## Y8Te4Se3S (R-3m)
r2SCAN+rVV10 results
4d orbital population per Y atom (occupied states): 2.2
5s orbital population per Te atom (occupied states): 1.6
occupied Te 5s band center relative to the Fermi level: -12.67 eV
5p orbital population per Te atom (occupied states): 4.6
occupied Te 5p band center relative to the Fermi level: -4.25 eV
4p orbital population per Se atom (occupied states): 4.5

## B₄ScW (Immm, #71)
DFT (r2SCAN) results
3d orbital population per Sc atom (occupied states): 2.0
occupied Sc 3d band center relative to the Fermi level: -4.19 eV
5d orbital population per W atom (occupied states): 4.8
occupied W 5d band center relative to the Fermi level: -4.25 eV
2p orbital population per B atom (occupied states): 2.5
occupied B 2p band center relative to the Fermi level: -5.82 eV

## Pu₄S₈Sr (C2/m, #12)
r2SCAN+rVV10 results
6d orbital population per Pu atom (occupied states): 2.1
5f orbital population per Pu atom (occupied states): 5.1
occupied Pu 5f band center relative to the Fermi level: -1.49 eV
3p orbital population per S atom (occupied states): 4.5
occupied S 3p band center relative to the Fermi level: -2.78 eV

## BaCoNiP₂ (I-4m2, #119)
DFT (r2SCAN) results
3p orbital population per P atom (occupied states): 4.1
occupied P 3p band center relative to the Fermi level: -4.08 eV

## C₁₉H₁₄FeNO₃Re (P-1, #2)
r2SCAN+rVV10 results
2p orbital population per N atom (occupied states): 3.4
normalized first moment of the occupied N 2p projected density of states about the VBM: -4.39 eV
1s orbital population per H atom (occupied states): 0.7
normalized first moment of the occupied H 1s projected density of states about the VBM: -7.14 eV
5d orbital population per Re atom (occupied states): 5.7
normalized first moment of the occupied Re 5d projected density of states about the VBM: -3.44 eV

## Pd8GaSn2 (Immm)
DFT (r2SCAN) results
5s orbital population per Sn atom (occupied states): 1.3
occupied Sn 5s band center relative to the Fermi level: -8.18 eV
5p orbital population per Sn atom (occupied states): 2.5
occupied Sn 5p band center relative to the Fermi level: -4.00 eV

## L12 Al₃Ho
DFT (r2SCAN) results
5d orbital population per Ho atom (occupied states): 2.8
occupied Ho 5d band center relative to the Fermi level: -2.55 eV
3p orbital population per Al atom (occupied states): 2.0
occupied Al 3p band center relative to the Fermi level: -3.30 eV

## Al₃PtY₁₀ (P6₃/mmc, #194)
DFT (r2SCAN) results
4d orbital population per Y atom (occupied states): 2.0
occupied Y 4d band center relative to the Fermi level: -1.33 eV
5d orbital population per Pt atom (occupied states): 8.9
occupied Pt 5d band center relative to the Fermi level: -3.98 eV
3p orbital population per Al atom (occupied states): 2.5
occupied Al 3p band center relative to the Fermi level: -1.73 eV